Simulation summary

Rb2ZrCl6 (R-3) was studied in BLYP, where its unit-cell volume (hexagonal axes) equals 915.0 Å³ and its number of atoms in the cell equals 27. Within r²SCAN, P2-NaCoO2 (P63/mmc) is found to have a unit-cell volume (Z = 2) of 74.64 Å³. VSn (P6/mmm) was studied in PBEsol, where its unit-cell volume (Z = 3) equals 115.6 Å³ and its volume per atom equals 19.26 Å³. Within r²SCAN, Cd₃BeS₂Te₂ (Pm, No. 6) is found to have a unit-cell volume (Z = 1) of 215.5 Å³ and a volume per atom of 26.94 Å³. Within PBEsol, Hf3Pd2In3 (P-62m) is found to have a unit-cell volume (Z = 1) of 156.2 Å³ and a volume per atom of 19.52 Å³. Ta₃V₂ (I4/mmm, No. 139) was studied in r²SCAN, where its unit-cell volume (10 atoms) equals 161.9 Å³. Na₃LiTh₂Te₆ (C2/m, No. 12) was studied in r2SCAN+rVV10, where its unit-cell volume equals 771.6 Å³ and its number of atoms in the cell equals 24. Sr₃GeO (Pnma, No. 62) was studied in r2SCAN+rVV10, where its unit-cell volume equals 508.4 Å³ and its number of formula units Z equals 4. GaSiP₂ON₅ (P1, No. 1) was studied in r²SCAN, where its unit-cell volume equals 118.2 Å³ and its number of formula units Z equals 1. Within r2SCAN+U, Y₃Al₃Cr₂O₁₂ (Ia3̄d, No. 230) is found to have a unit-cell volume of 1789 Å³ and a number of atoms in the cell of 160. Within r²SCAN, MnIr₂Al₄ (R3̄m, No. 166) is found to have a unit-cell volume (hexagonal axes) of 313.1 Å³ and a number of atoms in the cell of 21. Within PBE, KInHf2Se6 (Amm2) is found to have a unit-cell volume of 583.7 Å³, a number of formula units Z of 2 and a volume per atom of 29.19 Å³. zinc blende palladium hydride was studied in r²SCAN, where its unit-cell volume (Z = 4) equals 74.88 Å³ and its volume per atom equals 9.360 Å³. Within PBEsol, BeHg₃S₂Te₂ (R3m, No. 160) is found to have a unit-cell volume (hexagonal axes, Z = 3) of 637.3 Å³ and a volume per atom of 26.55 Å³. Ti₂NiPtSi₂ (P4̄m2, No. 115) was studied in PET-OMat-S (machine-learned potential), where its unit-cell volume (Z = 1) equals 94.75 Å³. KNaOsO₄ (I4̄, No. 82) was studied in HSE06, where its unit-cell volume (Z = 2) equals 280.8 Å³. Sc2Al3B3N8 (Pm) was studied in r²SCAN, where its unit-cell volume equals 152.0 Å³, its number of formula units Z equals 1 and its volume per atom equals 9.499 Å³. Within PET-OMat-S (machine-learned potential), HgZnBiBr (P3m1, No. 156) is found to have a unit-cell volume of 141.8 Å³, a number of atoms in the cell of 4 and a volume per atom of 35.45 Å³. Within PBE, SrHgO₂ (P6₃/mmc, No. 194) is found to have a unit-cell volume of 167.3 Å³ and a number of atoms in the cell of 8. PtCu3Al3 (R3m) was studied in PET-MAD-S 1.6 (machine-learned potential), where its unit-cell volume (hexagonal axes, Z = 3) equals 290.7 Å³. GeTiO4 (P21) was studied in PET-OMat-S+D3(BJ) (machine-learned potential), where its unit-cell volume (Z = 2) equals 198.7 Å³. Within rev-vdW-DF2, θ-tantalum mononitride (P6̄m2, No. 187) is found to have a unit-cell volume (Z = 1) of 21.49 Å³. Within r²SCAN, SrMg3Ge2 (C2/m) is found to have a unit-cell volume of 837.4 Å³ and a number of atoms in the cell of 36. Within MEAM (force field), NiCu₅ (C2/m, No. 12) is found to have a unit-cell volume of 139.7 Å³ and a number of formula units Z of 2.